OFR2 gives In2MnZnF6 [Fm-3m] a m_e* of 0.44 m0.
r2SCAN+U gives F10 Rb4 V3 [I4/mmm] a m_e* of 0.66 m0.
As measured, Ar (Fm-3m) has an electron mass of 0.45 m_e (solid, from Wannier series of methyl iodide impurity, impurity absorption spectra). r2SCAN+D3(BJ) gives fcc Ar a m_e* of 0.57 m0.
rev-vdW-DF2 gives La2 O6 W1 [Pmn21] (under biaxial strain of -1.5% in the (001) plane) a m_e* of 1.40 m0.
r2SCAN+rVV10 predicts that Cs4 O4 Zr1 [P21/c] has a m_e* of 0.49 m0.
PBEsol predicts that Ga1 Ge1 K1 O4 [I-4] has a m_e* of 0.44 m0.
r2SCAN+rVV10 predicts that K1 P2 Rb1 Zn2 [P-3m1] has a m_e* of 0.46 m0.
r2SCAN+U gives NiIn(BO3)2 [P-1] a m_e* of 2.20 m0.
rVV10 predicts that C3H3ClN2O3 [P21/m] has a m_e* of 3.79 m0.
r2SCAN+U+rVV10 predicts that Cl10 Mn3 Rb4 [I4/mmm] has a m_e* of 1.50 m0.
LDA predicts that monoclinic HfO2 (under biaxial strain of -1.5% in the (001) plane) has a m_e* of 1.20 m0.
r²SCAN gives As1 La1 S1 [Pnma] a m_e* of 0.28 m0.